First-principles data

Ca4GeSi (space group R-3m), at 300 K / r2SCAN / frequency at 50% cumulative lattice thermal conductivity for 100 nm grains: 92 1/cm / frequency at 90% cumulative lattice thermal conductivity for 100 nm grains: 170 1/cm
Pt2SeS3 (space group C2/m), at 600 K / r2SCAN+rVV10 / frequency at 50% cumulative lattice thermal conductivity for 100 nm grains: 81 1/cm / frequency at 90% cumulative lattice thermal conductivity for 100 nm grains: 134 1/cm
TlTmSe2 (space group #166), for T = 600 K / r2SCAN+rVV10 / frequency at 50% cumulative lattice thermal conductivity for 100 nm grains: 52 1/cm / frequency at 90% cumulative lattice thermal conductivity for 100 nm grains: 148 1/cm
Al4SiO8 (space group #12), for T = 300 K / r2SCAN / frequency at 50% cumulative lattice thermal conductivity for 100 nm grains: 196 1/cm / frequency at 90% cumulative lattice thermal conductivity for 100 nm grains: 381 1/cm
Ba4TeSe3 (space group #47), for T = 300 K / r2SCAN+rVV10 / frequency at 50% cumulative lattice thermal conductivity for 100 nm grains: 55 1/cm / frequency at 90% cumulative lattice thermal conductivity for 100 nm grains: 91 1/cm
CaHfSi2O7 (space group #5), for T = 600 K / r2SCAN / frequency at 50% cumulative lattice thermal conductivity for 100 nm grains: 111 1/cm / frequency at 90% cumulative lattice thermal conductivity for 100 nm grains: 508 1/cm
BiAl(BO3)2 (space group #5), for T = 300 K / r2SCAN / frequency at 50% cumulative lattice thermal conductivity for 100 nm grains: 51 1/cm
aluminum chloride (space group #12), for T = 600 K / r2SCAN+rVV10 / frequency at 50% cumulative lattice thermal conductivity for 100 nm grains: 72 1/cm / frequency at 90% cumulative lattice thermal conductivity for 100 nm grains: 195 1/cm